Simulation summary

magnesium copper silicide MgCu14Si (space group Amm2); DFT-r2SCAN; mean Bader basin volume (Mg): 4.9 Å³; mean Bader basin volume (Cu): 12.1 Å³; mean Bader basin volume (Si): 15.2 Å³
SbTe (space group Imm2); r2SCAN+rVV10; mean Bader basin volume (Sb): 29.4 Å³; mean Bader basin volume (Te): 38.0 Å³
RbLu2CuSeS3 (space group Cmcm); DFT-r2SCAN; mean Bader basin volume (Rb): 24.4 Å³; mean Bader basin volume (Lu): 14.3 Å³; mean Bader basin volume (Cu): 13.4 Å³; mean Bader basin volume (Se): 30.2 Å³; mean Bader basin volume (S): 29.4 Å³
L12 LaTl3 (space group Pm-3m); DFT-r2SCAN; mean Bader basin volume (La): 24.4 Å³; mean Bader basin volume (Tl): 30.2 Å³
Y3Pd2Au3 intermetallic (space group P-62m); DFT-r2SCAN; mean Bader basin volume (Y): 14.8 Å³; mean Bader basin volume (Pd): 22.9 Å³; mean Bader basin volume (Au): 26.5 Å³
Ra2SrOsO6 (space group I4/m); DFT-r2SCAN; mean Bader basin volume (Ra): 26.8 Å³; mean Bader basin volume (Sr): 15.0 Å³; mean Bader basin volume (Os): 9.8 Å³; mean Bader basin volume (O): 13.9 Å³
nickel copper silicide NiCuSi (space group P2_1/m); DFT-r2SCAN; mean Bader basin volume (Ni): 11.0 Å³; mean Bader basin volume (Cu): 11.7 Å³; mean Bader basin volume (Si): 12.5 Å³
NiSn2 intermetallic (space group Fm-3m); DFT-r2SCAN; mean Bader basin volume (Ni): 15.2 Å³; mean Bader basin volume (Sn): 22.5 Å³
potassium protactinium niobium oxide K4PaNb3O12 (space group Im-3m); DFT-r2SCAN; mean Bader basin volume (K): 16.4 Å³; mean Bader basin volume (Pa): 14.9 Å³; mean Bader basin volume (Nb): 9.1 Å³; mean Bader basin volume (O): 13.8 Å³
Na2SiS3 (space group P2_1/c); DFT-r2SCAN; mean Bader basin volume (Na): 10.1 Å³; mean Bader basin volume (Si): 5.8 Å³; mean Bader basin volume (S): 36.7 Å³
ytterbium aluminum boride YbAlB4 (space group Pbam); DFT-r2SCAN; mean Bader basin volume (Yb): 12.8 Å³; mean Bader basin volume (Al): 4.5 Å³; mean Bader basin volume (B): 10.5 Å³
Ba2In4GaSn3 intermetallic (space group P-4m2); DFT-r2SCAN; mean Bader basin volume (Ba): 30.5 Å³; mean Bader basin volume (In): 28.7 Å³; mean Bader basin volume (Ga): 27.5 Å³; mean Bader basin volume (Sn): 34.1 Å³
barium bismuth sulfide Ba3Bi2S7 (space group C2/m); r2SCAN+rVV10; mean Bader basin volume (Ba): 26.2 Å³; mean Bader basin volume (Bi): 27.7 Å³; mean Bader basin volume (S): 30.3 Å³
ScMgSn intermetallic (space group P4/nmm); DFT-r2SCAN; mean Bader basin volume (Sc): 14.2 Å³; mean Bader basin volume (Mg): 7.5 Å³; mean Bader basin volume (Sn): 47.3 Å³
thallium chromium sulfide TlCr3S5 (space group C2/m); DFT-r2SCAN; mean Bader basin volume (Tl): 29.4 Å³; mean Bader basin volume (Cr): 9.6 Å³; mean Bader basin volume (S): 22.9 Å³
potassium manganese nitride K3MnN3 (space group C2/m); DFT-r2SCAN; mean Bader basin volume (K): 19.6 Å³; mean Bader basin volume (Mn): 8.9 Å³; mean Bader basin volume (N): 18.7 Å³
C24H26N6O4 (space group P-1); r2SCAN+rVV10; mean Bader basin volume (C): 8.9 Å³; mean Bader basin volume (H): 5.7 Å³; mean Bader basin volume (O): 17.8 Å³; mean Bader basin volume (N): 13.3 Å³
K2AuSbBr6 (space group P1); r2SCAN+rVV10; mean Bader basin volume (K): 23.1 Å³; mean Bader basin volume (Au): 30.9 Å³; mean Bader basin volume (Sb): 20.9 Å³; mean Bader basin volume (Br): 39.6 Å³
La2CoAgGa intermetallic (space group P2_1/m); DFT-r2SCAN; mean Bader basin volume (La): 25.4 Å³; mean Bader basin volume (Co): 18.9 Å³; mean Bader basin volume (Ag): 30.5 Å³; mean Bader basin volume (Ga): 22.1 Å³
LiUO2(PO4) (space group P-1); DFT-r2SCAN; mean Bader basin volume (Li): 3.3 Å³; mean Bader basin volume (U): 15.1 Å³; mean Bader basin volume (P): 2.8 Å³; mean Bader basin volume (O): 17.4 Å³
potassium americium oxide K3AmO4 (space group P2/c); DFT-r2SCAN; mean Bader basin volume (K): 19.8 Å³; mean Bader basin volume (Am): 15.3 Å³; mean Bader basin volume (O): 16.5 Å³
RbK2CdBr5 (space group I4/mcm); r2SCAN+rVV10; mean Bader basin volume (Rb): 29.7 Å³; mean Bader basin volume (K): 21.3 Å³; mean Bader basin volume (Cd): 20.3 Å³; mean Bader basin volume (Br): 40.9 Å³
CaNiIrGa2 intermetallic (space group I-4m2); DFT-r2SCAN; mean Bader basin volume (Ca): 13.4 Å³; mean Bader basin volume (Ni): 15.1 Å³; mean Bader basin volume (Ir): 23.8 Å³; mean Bader basin volume (Ga): 17.1 Å³
Ba2Pt4In3Bi (space group P-4m2); DFT-r2SCAN; mean Bader basin volume (Ba): 26.1 Å³; mean Bader basin volume (Pt): 27.9 Å³; mean Bader basin volume (In): 20.2 Å³; mean Bader basin volume (Bi): 25.7 Å³
ThTi2O6 (space group C2/c); DFT-r2SCAN; mean Bader basin volume (Th): 17.3 Å³; mean Bader basin volume (Ti): 6.8 Å³; mean Bader basin volume (O): 13.1 Å³
SbP4O12 (space group P2_1); DFT-r2SCAN; mean Bader basin volume (Sb): 11.8 Å³; mean Bader basin volume (P): 2.9 Å³; mean Bader basin volume (O): 15.8 Å³
bismuth gold oxide Bi3AuO6 (space group P2/m); DFT-r2SCAN; mean Bader basin volume (Bi): 18.4 Å³; mean Bader basin volume (Au): 19.9 Å³; mean Bader basin volume (O): 13.3 Å³
CsK2AgS2 (space group Pnnm); r2SCAN+rVV10; mean Bader basin volume (Cs): 36.5 Å³; mean Bader basin volume (K): 21.7 Å³; mean Bader basin volume (Ag): 33.3 Å³; mean Bader basin volume (S): 37.0 Å³
lithium titanium vanadium oxide Li5Ti2V5O12 (space group P1); r2SCAN+U; mean Bader basin volume (Li): 2.8 Å³; mean Bader basin volume (Ti): 6.9 Å³; mean Bader basin volume (V): 8.8 Å³; mean Bader basin volume (O): 12.2 Å³
Ba2Cu3O2Se2 (space group I4/mmm); DFT-r2SCAN; mean Bader basin volume (Ba): 23.6 Å³; mean Bader basin volume (Cu): 13.1 Å³; mean Bader basin volume (O): 12.7 Å³; mean Bader basin volume (Se): 26.8 Å³
barium silver arsenide BaAgAs (space group I4_1md); r2SCAN+rVV10; mean Bader basin volume (Ba): 27.2 Å³; mean Bader basin volume (Ag): 24.5 Å³; mean Bader basin volume (As): 30.4 Å³
cinnabar (HgS); r2SCAN+rVV10; mean Bader basin volume (Hg): 23.5 Å³; mean Bader basin volume (S): 24.1 Å³